DFT results

CdAlCl₄ (P-1) by r2SCAN+rVV10 => mean Bader basin volume (Cd) 24.3 Å³, mean Bader basin volume (Al) 4.5 Å³, mean Bader basin volume (Cl) 32.7 Å³
YBi₁₂O₂₀ (I23) by DFT (r2SCAN) => mean Bader basin volume (Y) 13.1 Å³, mean Bader basin volume (Bi) 19.5 Å³, mean Bader basin volume (O) 14.2 Å³
Sc3Co2Ru (P4/mmm) by DFT (r2SCAN) => mean Bader basin volume (Sc) 10.5 Å³, mean Bader basin volume (Co) 20.1 Å³, mean Bader basin volume (Ru) 23.0 Å³
Sr₃AcV₂O₈ (C2) by r2SCAN+U => mean Bader basin volume (Sr) 16.1 Å³, mean Bader basin volume (Ac) 20.8 Å³, mean Bader basin volume (V) 7.1 Å³, mean Bader basin volume (O) 13.4 Å³
K₃AgMgCl₆ (R-3m) by r2SCAN+rVV10 => mean Bader basin volume (K) 22.0 Å³, mean Bader basin volume (Ag) 20.4 Å³, mean Bader basin volume (Mg) 5.4 Å³, mean Bader basin volume (Cl) 33.4 Å³
RaSrGdBiO₆ (C2/c) by DFT (r2SCAN) => mean Bader basin volume (Ra) 25.6 Å³, mean Bader basin volume (Sr) 18.1 Å³, mean Bader basin volume (Gd) 14.1 Å³, mean Bader basin volume (Bi) 12.3 Å³, mean Bader basin volume (O) 15.0 Å³
SrPdAuAl₂ (P4/nmm) by DFT (r2SCAN) => mean Bader basin volume (Sr) 18.4 Å³, mean Bader basin volume (Pd) 27.2 Å³, mean Bader basin volume (Au) 37.2 Å³, mean Bader basin volume (Al) 10.1 Å³
Sc4Cr2In3C3 (C2/c) by DFT (r2SCAN) => mean Bader basin volume (Sc) 10.7 Å³, mean Bader basin volume (Cr) 12.4 Å³, mean Bader basin volume (In) 28.4 Å³, mean Bader basin volume (C) 14.9 Å³
ordered Mg₀.₅Zn₀.₅Zr (P4mm) by DFT (r2SCAN) => mean Bader basin volume (Mg) 9.2 Å³, mean Bader basin volume (Zr) 23.6 Å³, mean Bader basin volume (Zn) 25.7 Å³
TiZn₂Ga (P4/mmm) by DFT (r2SCAN) => mean Bader basin volume (Ti) 10.9 Å³, mean Bader basin volume (Zn) 15.2 Å³, mean Bader basin volume (Ga) 17.3 Å³
C₂₄H₂₆N₂O₂Si₂ (P-1) by r2SCAN+rVV10 => mean Bader basin volume (N) 16.0 Å³, mean Bader basin volume (H) 7.0 Å³, mean Bader basin volume (Si) 4.5 Å³, mean Bader basin volume (C) 12.4 Å³, mean Bader basin volume (O) 15.5 Å³
BaCu₂F₇ (C2/c) by DFT (r2SCAN) => mean Bader basin volume (Ba) 23.0 Å³, mean Bader basin volume (Cu) 7.7 Å³, mean Bader basin volume (F) 12.7 Å³
C16H14N4O4 (P-1) by r2SCAN+rVV10 => mean Bader basin volume (C) 8.8 Å³, mean Bader basin volume (H) 6.0 Å³, mean Bader basin volume (O) 15.6 Å³, mean Bader basin volume (N) 12.9 Å³
ScHfFeNi (P4mm) by DFT (r2SCAN) => mean Bader basin volume (Sc) 10.9 Å³, mean Bader basin volume (Hf) 14.0 Å³, mean Bader basin volume (Fe) 18.6 Å³, mean Bader basin volume (Ni) 19.1 Å³
La2ZrNi9 (R-3m) by DFT (r2SCAN) => mean Bader basin volume (La) 19.1 Å³, mean Bader basin volume (Zr) 14.4 Å³, mean Bader basin volume (Ni) 13.3 Å³
BaAgIn₂Pb (I4mm) by DFT (r2SCAN) => mean Bader basin volume (Ba) 29.6 Å³, mean Bader basin volume (Ag) 26.0 Å³, mean Bader basin volume (In) 27.7 Å³, mean Bader basin volume (Pb) 36.0 Å³
K₃YPu₂Se₆ (C2/m) by r2SCAN+rVV10 => mean Bader basin volume (K) 21.4 Å³, mean Bader basin volume (Y) 15.5 Å³, mean Bader basin volume (Pu) 21.8 Å³, mean Bader basin volume (Se) 38.5 Å³
AgAu5 (Amm2) by DFT (r2SCAN) => mean Bader basin volume (Ag) 15.5 Å³, mean Bader basin volume (Au) 17.9 Å³
WMoRh4 (C2/m) by DFT (r2SCAN) => mean Bader basin volume (W) 13.6 Å³, mean Bader basin volume (Mo) 12.9 Å³, mean Bader basin volume (Rh) 14.8 Å³
Ba₃As₂P₄O₁₆ (C2/c) by DFT (r2SCAN) => mean Bader basin volume (Ba) 24.3 Å³, mean Bader basin volume (As) 16.8 Å³, mean Bader basin volume (P) 2.9 Å³, mean Bader basin volume (O) 16.0 Å³
CeTeCl (Pnma) by r2SCAN+rVV10 => mean Bader basin volume (Ce) 20.7 Å³, mean Bader basin volume (Te) 37.9 Å³, mean Bader basin volume (Cl) 24.0 Å³
Y6Mn2In (Immm) by DFT (r2SCAN) => mean Bader basin volume (Y) 22.8 Å³, mean Bader basin volume (Mn) 32.8 Å³, mean Bader basin volume (In) 46.5 Å³
FePtSbO₆ (P-31c) by r2SCAN+U => mean Bader basin volume (Fe) 8.1 Å³, mean Bader basin volume (Pt) 12.2 Å³, mean Bader basin volume (Sb) 8.9 Å³, mean Bader basin volume (O) 11.6 Å³
Ag₂Sc₂HfS₆ (P-31m) by DFT (r2SCAN) => mean Bader basin volume (Ag) 18.6 Å³, mean Bader basin volume (Sc) 9.8 Å³, mean Bader basin volume (Hf) 12.3 Å³, mean Bader basin volume (S) 26.1 Å³